Simulation summary

W₅Nb [Cmmm]; DFT-r2SCAN; volume of the unit cell 194.3 Å³; number of formula units Z 2
Pb₂MgSSe₂ [P-3m1]; DFT-PBEsol; unit-cell volume (Z = 1) 148.9 Å³
Zr3TiCu2 [Fd-3m]; DFT-r2SCAN; unit cell volume 1737 Å³; number of formula units Z 16
Hf₂CN₄ [P-3m1]; PET-OMAD-S (machine-learned potential); conventional cell volume (Z = 1) 84.60 Å³
Zr3Ti2Cu3 [Immm]; DFT-r2SCAN; volume of the conventional unit cell (16 atoms) 277.3 Å³
SrY2ZnO5 [Pna21]; DFT-r2SCAN; cell volume 482.8 Å³; number of atoms in the cell 36
SnGe₉ [Imm2]; PBE+D3; conventional cell volume 501.0 Å³; number of formula units Z 2; volume per atom 25.05 Å³
Cr₄Ti₂C₃As₃ [C2/c]; DFT-r2SCAN; conventional cell volume 587.5 Å³; number of formula units Z 4; volume per atom 12.24 Å³
Ni3S4 [Fd-3m]; optB88-vdW; cell volume V (56 atoms) 850.1 Å³
Cu₃Ta₄ [P6/mmm]; SevenNet-l3i5 (machine-learned potential); volume of the unit cell (Z = 1) 107.7 Å³
Na2CO3 [P63/mmc]; DFT-r2SCAN; cell volume V (Z = 2) 144.5 Å³
BiRbFr₂H₅F [I4mm]; HSE12; volume of the unit cell (Z = 2) 494.2 Å³
SnAg₄Sb [P4/mmm]; DFT-PBEsol; volume of the conventional unit cell (Z = 1) 117.0 Å³; volume per atom 19.51 Å³
CrSrF₄ [I4/mcm]; r2SCAN+U; cell volume (Z = 4) 351.8 Å³
ordered LiTa₀.₅Nb₀.₅O₃ [R3]; DFT-PBE; unit-cell volume (hexagonal axes) 324.2 Å³; number of atoms in the cell 30
ZnBiAsSe [R3m]; DFT-HSE06; volume of the unit cell (hexagonal axes) 361.1 Å³; number of atoms in the cell 12